Simulation summary

Zr<sub>2</sub>Ta<sub>3</sub>Si<sub>4</sub> (P2<sub>1</sub>/c, No. 14)
functional: r2SCAN meta-GGA
total magnetic moment per formula unit: 0.00 μB

half-Heusler ErNiSb
functional: r2SCAN meta-GGA
remark: other calculations of this phase find no net moment
magnetic moment: 2.99 μB/formula unit

NbCoGa<sub>2</sub> (P4/mmm, No. 123)
functional: AM05
magnetic moment per formula unit: 0.30 μB

BaGa<sub>2</sub>B<sub>2</sub>O<sub>7</sub> (Cmcm, No. 63)
functional: HSE06 hybrid DFT
total magnetic moment: 0.00 μB per formula unit

LiMnBr<sub>4</sub> (I-4, No. 82)
functional: r2SCAN+U
total spin moment: 0.00 μB per formula unit

Nb<sub>4</sub>NiB<sub>4</sub> (Immm, No. 71)
functional: DFT (PBE)
total magnetic moment: 0.00 μB per formula unit

Gd<sub>2</sub>Au<sub>2</sub>Sn (P4<sub>2</sub>/mnm, No. 136)
functional: r2SCAN meta-GGA
remark: the magnetic order is undecided
magnetic moment: 0.07 μB/formula unit

Sr<sub>3</sub>Hf<sub>2</sub>VO<sub>9</sub> (C2/m, No. 12)
functional: r2SCAN+U
total magnetic moment per formula unit: 0.00 μB

CrSCl (chromium thiochloride) (Pmmn, No. 59)
functional: HSE06 hybrid DFT
total magnetic moment: 3.0 μB/formula unit

KPS<sub>3</sub> (Immm, No. 71)
functional: r2SCAN meta-GGA
net moment per formula unit: 0.00 μB

NH<sub>4</sub>P (P2<sub>1</sub>/c, No. 14)
functional: r2SCAN meta-GGA
total magnetic moment: 0.00 μB/formula unit

CoPt2Cu (R-3m)
functional: BEEF-vdW
net magnetic moment: 2.33 μB/formula unit

Mo<sub>11</sub>RhSi<sub>24</sub> (P1, No. 1)
functional: r2SCANh
net magnetic moment: 0.73 μB per formula unit

Ti<sub>6</sub>AlC<sub>4</sub> (Cmcm, No. 63)
functional: r2SCAN meta-GGA
magnetic moment: 0.00 μB/formula unit

MnFeAsTe (Pmm2)
functional: r2SCAN+rVV10
net moment: 0.00 μB/formula unit

MnCr<sub>2</sub>O<sub>4</sub> (manganese(II) chromite) (I4<sub>1</sub>/amd, No. 141)
functional: PBE+U
net moment: 0.00 μB/formula unit

Y<sub>2</sub>WC<sub>2</sub> (C2/c, No. 15)
functional: r2SCAN meta-GGA
net magnetic moment: 0.00 μB per formula unit

Ba<sub>2</sub>MnMoO<sub>6</sub> (Fm-3m, No. 225)
functional: HSE06 hybrid DFT
remark: other calculations of this phase find no net moment
magnetic moment: 5.00 μB/formula unit

CdAsO<sub>2</sub>Cl (P1, No. 1)
functional: HSE06+D3
total magnetic moment: 0.00 μB per formula unit

Bi<sub>2</sub>Sn<sub>3</sub>Te<sub>2</sub>S<sub>4</sub> (R-3m, No. 166)
functional: r2SCAN+rVV10
magnetic moment per formula unit: 0.00 μB

MnPtF<sub>6</sub> (R-3, No. 148)
functional: HSE06 hybrid DFT
remark: not the ground state
magnetic moment: 5.00 μB/formula unit

GdTeBr (Pmmn)
functional: r2SCAN+rVV10
total spin moment per formula unit: 0.00 μB

RbPd<sub>5</sub> (P6/mmm, No. 191)
functional: DFT (PBE)
magnetic moment: 0.00 μB/formula unit

Li4Co (I4/m)
functional: BEEF-vdW
remark: another spin order may be lower
net magnetic moment: 1.35 μB/formula unit

Li2Zr5N7 (I4/mmm)
functional: DFT (PBEsol)
total spin moment per formula unit: 0.00 μB

Ba<sub>4</sub>GaFeSe<sub>2</sub> (Pm, No. 6)
functional: r2SCAN meta-GGA
remark: another spin order may be lower
total spin moment: 2.38 μB per formula unit

CeHf7O16 (P1)
functional: r2SCAN+rVV10
magnetic moment: 0.00 μB/formula unit

LaTiRuO<sub>6</sub> (P4<sub>2</sub>/m, No. 84)
functional: r2SCAN meta-GGA
net moment: 0.00 μB/formula unit

Y<sub>8</sub>Ga<sub>15</sub>Sb (P3m1, No. 156)
functional: r2SCAN meta-GGA
magnetic moment: 0.00 μB/formula unit

hexagonal FeInO<sub>3</sub> (P6<sub>3</sub>/mmc, No. 194)
functional: r2SCAN+U
magnetic moment: 0.00 μB per formula unit

LaMn<sub>6</sub>O<sub>12</sub> (R-3, No. 148)
functional: r2SCAN+U
magnetic moment: 21.00 μB per formula unit

GeAs (germanium monoarsenide) (Pbam, No. 55)
functional: HSE06 hybrid DFT
total spin moment per formula unit: 0.00 μB